Computed values

r²SCAN run on MgZn3O4 [P6_3mc, No. 186] finished: shear modulus = 44 GPa, Young's modulus = 119 GPa
GGA-PBEsol run on Nb4ZnAlN2 [P-6m2, No. 187] finished: density of states within about 0.2 eV of the Fermi level = 0.444 states/eV per atom, shear modulus (Hill average) = 98.22 GPa, Young's modulus (Hill average) = 249.1 GPa, elastic constant C11 = 289.6 GPa, elastic constant C12 = 72.62 GPa, elastic constant C13 = 154.9 GPa
r²SCAN+DMFT at 600 K with a fixed double counting, paramagnetic run on YMn2Si2 [I4/mmm, No. 139], double counting: fixed, bands: r2scan, kelvin: 600 finished: paramagnet's gap by DMFT = 0.0 eV, paramagnet's largest lasting local moment along one axis by DMFT = 1.82 μB, largest instantaneous local moment along one axis by DMFT = 2.53 μB
r²SCAN+rVV10 with HSE06 band edges run on MoTe2 monolayer/Hf (0001) interface (remark: this method failed a lab check: a barrier's change between two contacts, against spectra) finished: electron barrier = 0.622 eV, hole barrier = 0.754 eV
HSE run on NaLi3Be2S4 [Cm], at 4 GPa finished: lowest optical phonon at the zone centre (negative if imaginary) = 125.8 cm⁻¹
r²SCAN run on Ti3Ir2Zn [P-3m1, No. 164] finished: states at Fermi level with spin-orbit coupling = 0.84 per eV per atom, cohesive energy with spin-orbit coupling = 5.39 eV/atom
r²SCAN run on Pd6AgZn [P4/mmm] finished: plasma frequency = 6.05 eV, rms Fermi velocity = 4.41 ×10⁵ m/s, resistivity times mean free path = 7.48 ×10⁻¹⁶ Ω m², lowest plasma frequency = 5.99 eV, highest plasma frequency = 6.17 eV, resistivity times mean free path along best axis = 7.38 ×10⁻¹⁶ Ω m²
HSEsol run on dwornikite (NiSO4·H2O) finished: elastic constant C33 = 102 GPa, elastic constant C44 = 38.4 GPa, elastic constant C66 = 33.8 GPa